[rVV10] NbMo2Te6 [C2/m]: volume of the unit cell (Z = 2) = 492.9 Å³, volume per atom = 27.38 Å³
[HSE06+D3(BJ)] V2Se [P4/nmm]: volume of the unit cell = 84.92 Å³, number of formula units Z = 2
[r2SCAN+rVV10] Ca2RuO5 [No. 14]: volume of the unit cell = 395.5 Å³, number of formula units Z = 4
[DFT (PBEsol)] NbMoSi [No. 62]: volume of the unit cell (Z = 4) = 182.6 Å³, volume per atom = 15.22 Å³
[r2SCAN meta-GGA] Cs2(H3PO4)(SeO4) [No. 14]: volume of the unit cell (Z = 4) = 983.4 Å³, volume per atom = 16.39 Å³
[r2SCAN meta-GGA] Sr3Cu2O5 [Immm]: volume of the unit cell (Z = 2) = 279.0 Å³, volume per atom = 13.95 Å³
[DFT (PBE)] RhCo [No. 166]: volume of the unit cell (hexagonal axes) = 77.24 Å³, number of atoms in the cell = 6
[HSE06 hybrid DFT] Cu3AgCl4 [I-42m]: volume of the unit cell (Z = 2) = 349.7 Å³